Computed values

* Y2Al (Pnma), (001) surface, ending in Y over Al: r²SCAN Δz of surface Y (positive away from the slab center) -0.15 Å
* Co1 Y3 (Pnma, orthorhombic), species: H2 O2: r²SCAN −ΔE_rxn for H2 uptake 2.40 eV per molecule, first-step H2 uptake by mass 1.24 %, −ΔE_rxn for O2 uptake 12.90 eV per molecule, first-step O2 uptake by mass 14.7 %
* MnPdP (P-62m): r²SCAN Mn 3d partial density of states at the Fermi level per eV per Mn atom 0.57, Pd 4d partial density of states at the Fermi level per eV per Pd atom 0.25, P 3p partial density of states at the Fermi level per eV per P atom 0.26
* CuGeSe3 (C2/m): r2SCAN+rVV10 avg. Im ε_inter for λ from 800 to 2500 nm 7.0
* monoclinic ZrO2 (P21/c), N on O's site next to interstitial F: r²SCAN (remark: N_O–F_i(0) can rearrange into a lower defect; N_O–F_i can rearrange into a lower defect; F_i can rearrange into a lower defect) complex binding energy for (N_{O}–F_{i})^{0} formed from N_{O}^{+} + F_{i}^{-} (energy released on pairing) 1.43 eV
* tungsten aluminum boride MAB phase: r²SCAN first moment of the normalized tungsten partial phonon density of states 166 cm^-1, first moment of the normalized aluminum partial phonon density of states 328 cm^-1, first moment of the normalized boron partial phonon density of states 576 cm^-1
* diamond cubic Si (Fd-3m), interstitial N next to interstitial O: HSE μ_spin(q = +1) 0 μ_B, μ_spin(q = -1) 0 μ_B
* Ga2 P4 Sr3 (C2/c, monoclinic), V_{P}, Wyckoff site 8f, x = 0.16, y = 0.08, z = 0.58, optimal growth conditions for forming this defect: r2SCAN with HSE06 band edges (remark: further charges may be stable) charge-state +3 formation energy (E_F at the VB maximum) 0.49 eV, charge-state +2 formation energy (E_F at the VB maximum) 0.60 eV, charge-state +1 formation energy (E_F at the VB maximum) 0.79 eV, charge-state 0 formation energy (E_F at the VB maximum) 1.69 eV, charge-state -1 formation energy (E_F at the VB maximum) 2.71 eV